compound; symmetry; system; method; remark; result
KCu₄AsS₄; P2₁, No. 4; As vacancy (VAs); r2SCAN with HSE06 band edges; further charges may be stable; "relaxation energy (electron capture at charge -1) 0.48 eV; emission width at 300 K (electron capture at charge -1) 0.37 eV"
Sr₆Pd₅O₁₅; C2, No. 5; O vacancy (VO), Wyckoff position 4c at (0.14, 0.85, 0.85); r2SCAN with HSE06 band edges; -; "relaxation energy (electron capture at charge +1) 0.45 eV; mean phonon energy (electron capture at charge +1) 56 meV; emission width at 300 K (electron capture at charge +1) 0.42 eV"
Rb2Se2; P-62m; Sb on Se's site, site 4h at 1/3 2/3 0.2; r2SCAN+rVV10 with HSE06 band edges; -; "relaxation energy (hole capture at charge -1) 0.31 eV; mean phonon energy (hole capture at charge -1) 19 meV; lower bound on the Huang Rhys factor (hole capture at charge -1) 16.7"
Ti₂RhIrAs₂; Pm, No. 6; Ti vacancy (VTi), 1a site at (0, 0, 0); r2SCAN with HSE06 band edges; -; "relaxation energy (electron capture at charge -3) 0.14 eV; mean phonon energy (electron capture at charge -3) 28 meV"